First-principles data

| Compound | Theory | Remark | Result |
|---|---|---|---|
| amorphous Ga27Ge5Se68 | r2SCAN+rVV10 | a learned potential made the glass | harmonic lattice specific heat CV at 500 K 0.321 J/g·K; harmonic lattice specific heat CV at 600 K 0.323 J/g·K |
| amorphous 56.2Al2O3·23.4TiO2·20.3TeO2 | r2SCAN+rVV10 | a learned potential made the glass | harmonic lattice specific heat CV at 500 K 0.806 J/g·K; harmonic lattice specific heat CV at 600 K 0.845 J/g·K |
| amorphous 60.6ZrO2·21.2Nb2O5·18.2TiO2 | r2SCAN+rVV10 | a learned potential made the glass | harmonic lattice specific heat CV at 100 K 0.188 J/g·K; harmonic lattice specific heat CV at 150 K 0.297 J/g·K; harmonic lattice specific heat CV at 200 K 0.381 J/g·K; harmonic lattice specific heat CV at 250 K 0.444 J/g·K; harmonic lattice specific heat CV at 300 K 0.491 J/g·K; harmonic lattice specific heat CV at 400 K 0.550 J/g·K |
| amorphous Fe67Co18B8P7 | r²SCAN | a learned potential made the glass | harmonic lattice specific heat CV at 100 K 0.243 J/g·K; harmonic lattice specific heat CV at 150 K 0.335 J/g·K; harmonic lattice specific heat CV at 200 K 0.386 J/g·K; harmonic lattice specific heat CV at 250 K 0.417 J/g·K; harmonic lattice specific heat CV at 300 K 0.436 J/g·K; harmonic lattice specific heat CV at 400 K 0.458 J/g·K |
| amorphous Mg44Al34B14Si8 oxide | r2SCAN+rVV10 | a learned potential made the glass | harmonic lattice specific heat CV at 500 K 1.07 J/g·K; harmonic lattice specific heat CV at 600 K 1.13 J/g·K |
| amorphous Ge17Se74Te9 | r2SCAN+rVV10 | a learned potential made the glass | harmonic lattice specific heat CV at 500 K 0.297 J/g·K; harmonic lattice specific heat CV at 600 K 0.299 J/g·K |
| amorphous Si5C95 (3.284 g/cm3) | r2SCAN+rVV10 | a learned potential made the glass | harmonic lattice specific heat CV at 500 K 1.17 J/g·K; harmonic lattice specific heat CV at 600 K 1.34 J/g·K |
| amorphous Ge19Sb49S32 | r2SCAN+rVV10 | a learned potential made the glass | harmonic lattice specific heat CV at 500 K 0.291 J/g·K; harmonic lattice specific heat CV at 600 K 0.293 J/g·K |